tetragonal BaAl2Se4 in P4/nbm, No. 125 by r2SCAN + SOC → valence spin splitting 0.00 meV, valence spin splitting coefficient α 0.00 eV Å, conduction spin splitting 0.00 meV, conduction spin splitting coefficient α 0.00 eV Å
monoclinic VSbO2Br in P2_1/m, No. 11 by r2SCAN+U shifted to the HSE06 gap → refractive index at 589 nm (at 27° from a) 2.15, refractive index at 589 nm (along b) 2.22, refractive index at 589 nm (at 10° from c) 2.28
monoclinic ScHf3Si4 in Pm, No. 6 by r2SCAN → highest vibration at Γ, without the longitudinal shift 406 cm⁻¹, lowest optical vibration 112 cm⁻¹, frequency of Sc in step with its own copies 241.5 cm⁻¹
CaLaMg2Ni in P4/mmm by r2SCAN → electrons per atom (filled shells, La 5d) 3.1, band centre from the Fermi level (filled shells, La 5d) -1.72 eV, electrons per atom (filled shells, La 4f) 0.2, band centre from the Fermi level (filled shells, La 4f) -1.54 eV, electrons per atom (filled shells, Ni 3d) 9.0, band centre from the Fermi level (filled shells, Ni 3d) -2.26 eV
monoclinic W2MoS6 in Cm, No. 8 by r2SCAN+D3(BJ) → theoretical band gap 1.09 eV
monoclinic Ba5Zr2N6 in C2/c, No. 15 by r2SCAN → energy above hull 91 meV/atom, cohesive energy 4.96 eV/atom, density 5.15 g/cm³
NbMo2Cr in F-43m by r2SCAN → log moment slope with log volume 6.94, hydrostatic bulk modulus 213 GPa
ZnPdF6 in R-3, Pd vacancy by r2SCAN with HSE06 band edges (remark: further charges may be stable) → zero phonon line (hole capture at charge -1) 1.94 eV, relaxation energy (hole capture at charge -1) 0.61 eV, mean phonon energy (hole capture at charge -1) 11 meV, lower bound on the Huang Rhys factor (hole capture at charge -1) 53.5, classical barrier to nonradiative capture (hole capture at charge -1) 0.73 eV, emission peak if radiative (hole capture at charge -1) 1.33 eV